* CsNa3Th2F12 (P-1): r2SCAN volume of the conventional unit cell (36 atoms) 592.6 Å³
* MgCuO2 (Pmn21): SevenNet-0 (machine-learned potential) volume of the unit cell 96.05 Å³, number of formula units Z 2